| crystal | space group | theory | result |
|---|---|---|---|
| orthorhombic SrB₄O₇ | Pmn2₁ | DFT-r2SCAN | cell volume V (Z = 2) 201.1 Å³ |
| rhombohedral Sn₇Si₅C₂ | R3m | r2SCAN+SOC | cell volume V (hexagonal axes) 978.8 Å³; number of formula units Z 3; volume per atom 23.31 Å³ |
| orthorhombic AuPd | Pmmn | DFT-PBEsol | cell volume V (4 atoms) 62.90 Å³; volume per atom 15.72 Å³ |
| trigonal In₂GaAsSb₂ | P3m1 | DFT-r2SCAN | cell volume V (Z = 2) 370.2 Å³ |
| monoclinic TcI₃Cl | C2/m | r2SCAN+rVV10 | cell volume V (20 atoms) 648.0 Å³ |
| monoclinic BeZnCd₄S₆ | Cm | PET-OMAD-S (machine-learned potential) | cell volume V (24 atoms) 518.2 Å³; volume per atom 21.59 Å³ |
| tetragonal Ag₄AsSe₄Cl | I4̄ | DFT-r2SCAN | cell volume V 490.6 Å³; number of atoms in the cell 20 |
| tetragonal RhPdNi₂Ge₂ | P4mm | DFT-PBEsol | cell volume V 78.31 Å³; number of atoms in the cell 6; volume per atom 13.05 Å³ |